First-principles data

PBE+D3(BJ) gives MgSnO2 in P4mm a volume of the unit cell (4 atoms) of 68.37 Å³.
HSE predicts that Rh3CoAs4S4 in R3 has a volume of the unit cell (hexagonal axes) of 559.4 Å³ and a number of atoms in the cell of 36.
r²SCAN+rVV10 gives AlCuNiZr in F-43m a volume of the unit cell of 229.4 Å³, a number of atoms in the cell of 16 and a volume per atom of 14.34 Å³.
r²SCAN gives Pu3ZnRb2O12 in R-3m a volume of the unit cell (hexagonal axes) of 914.2 Å³ and a number of formula units Z of 3.
MEAM (force field) predicts that Mn2FeCo in P4/mmm has a volume of the unit cell of 46.68 Å³, a number of atoms in the cell of 4 and a volume per atom of 11.67 Å³.
r²SCAN gives AlAgSiO4 in I-4 a volume of the unit cell of 189.8 Å³ and a number of formula units Z of 2.
r²SCAN+rVV10 gives BiY2Tl3S6 in C2/m a volume of the unit cell (24 atoms) of 626.9 Å³.
PBEsol+D3(BJ) gives SnCeO4 in P4/mmm a volume of the unit cell (6 atoms) of 71.89 Å³.
r²SCAN predicts that SnSc3Ge in Pm-3m has a volume of the unit cell (5 atoms) of 125.0 Å³.
MACE-MPA-0 (machine-learned potential) gives HgLa2GeO6 in P4/mmm a volume of the unit cell (Z = 1) of 138.4 Å³ and a volume per atom of 13.84 Å³.
HSE gives CGe3Si6 in Imm2 a volume of the unit cell (Z = 2) of 376.4 Å³.
B3LYP gives B20 GaPd a volume of the unit cell (Z = 4) of 126.5 Å³.